DFT results

Crystal & Symmetry & Case & Method & Result \\
\hline
marrite (AgPbAsS₃) & - & H interstitial & HSE06 hybrid DFT & transition level above valence band (+1/-1) 1.46 eV; transition level below conduction band (+1/-1) 0.63 eV \\
In2AlPAs2 & P-3m1 & (10-10) surface, 13.4 Å film & rev-vdW-DF2 & density of states within about 0.2 eV of the Fermi level 0.272 states/eV per atom \\
double perovskite LiNd₂OsO₆ & - & - & r2SCAN meta-GGA & electrons per atom (filled shells, Nd 5d) 1.2; band centre from the valence band top (filled shells, Nd 5d) -4.09 eV; electrons per atom (filled shells, Os 5d) 5.3; band centre from the valence band top (filled shells, Os 5d) -4.51 eV; electrons per atom (filled shells, O 2p) 4.9; band centre from the valence band top (filled shells, O 2p) -3.55 eV \\
aluminate sodalite Ca₄Al₆O₁₂Te & - & electron carriers & r²SCAN+SOC & Seebeck coefficient at 900 K (doping 1e+18 per cm³) -518 μV/K; Seebeck coefficient at 900 K (doping 1e+19 per cm³) -322 μV/K; Seebeck coefficient at 900 K (doping 1e+20 per cm³) -144 μV/K \\
SrFeCmO₄ & #107 & - & r²SCAN+U & volume 13 Å³/atom \\
Li4OsH6 & R-3c & - & r2SCAN meta-GGA & nearest neighbours (Os–H) 1.72 Å; nearest neighbours (Li–H) 2.07 Å \\
FeWS₂Se₂ & #12 & - & r²SCAN+rVV10 & formation energy -0.4 eV/atom \\
YSbO₄ & #88 & - & r2SCAN meta-GGA & hole mass (in the ab plane) 5.5 m_e; hole mass (along c) 5.0 m_e \\